Simulation summary

rhombohedral Ge4SSeTe2 (space group R-3m, rhombohedral) (pressurized to 1.5 GPa) was studied in DFT (r2SCAN), where its lowest optical phonon at the zone centre (negative if imaginary) equals -128.2 cm⁻¹.
orthorhombic Ni3PtZn4 (space group Pmmm, orthorhombic) was studied in DFT (r2SCAN), where its colour CIELAB (L*) equals 80, its colour CIELAB (a*) equals 0.00, its colour CIELAB (b*) equals 9 and its colour CIELAB (C*) equals 9.
The (011) facet of orthorhombic ScTi4N5 (space group Immm, orthorhombic) (terminated by half a plane of Sc over N) was studied in DFT (r2SCAN), where its work function equals 2.13 eV.
Within DFT (r2SCAN), monoclinic RbTlAgF6 (space group C2, monoclinic) is found to have an electron mass (at 9° from [101]) of 28 m_e and an electron mass (along b) of 33 m_e.
Within HSE12s, the (100) facet of orthorhombic NbFe4B2 (space group Cmmm, orthorhombic) (thickness t = 8.4 Å) is found to have a density of states within about 0.2 eV of the Fermi level of 0.308 states/eV per atom, a spin polarisation near the Fermi level of 5.74 % and a largest spin moment on one atom of 3.388 μB.
orthorhombic K2CuBr3 (space group Pnma, orthorhombic) was studied in hybrid DFT (HSE06), where its calculated least direct gap equals 3.73 eV and its calculated band gap with spin-orbit coupling equals 3.70 eV.
InP(100) covered by PtAs2(100) was studied in r2SCAN+rVV10, where its shortest distance across equals 2.37 Å.
Within vdW-DF2, orthorhombic PbPd6Bi (space group Cmmm, orthorhombic) (Cmmm configuration) (remark: doubtful: it includes the strain energy of another functional's geometry) is found to have an energy relative to the P4/mmm order of 0.135 meV/atom.
Ba3FeTa2O9 (space group P-3m1) (+3% biaxial strain in the (0001) plane) was studied in CHGNet 0.3.0 (machine-learned potential), where its energy relative to the unstrained cell equals 15.47 meV/atom and its mean in-plane stress, positive in tension equals 5.681 GPa.
tetragonal NiCu (space group I41/amd, tetragonal) was studied in MS1, where its density of states within about 0.2 eV of the Fermi level equals 1.347 states/eV per atom and its mean Fermi velocity equals 1.752 10⁵ m/s.
Within r2SCAN+rVV10, monoclinic Tl3TmY2S6 (space group C2/m, monoclinic) is found to have an electrons per atom (filled shells, Tl 6s) of 1.9, a band centre from the valence band top (filled shells, Tl 6s) of -4.62 eV, an electrons per atom (filled shells, Tl 6p) of 0.9, an electrons per atom (filled shells, Tm 5d) of 1.8, an electrons per atom (filled shells, Y 4d) of 1.7 and an electrons per atom (filled shells, S 3p) of 4.7.
Within hybrid DFT (HSE06), orthorhombic Ba3Al2P4 (space group Pnma, orthorhombic) is found to have an electronic permittivity of 7.53, a refractive index of 2.74, a birefringence of 0.087, a reflectance below the gap of 0.217 and an electronic polarisability of 39.7 Å³ per formula unit.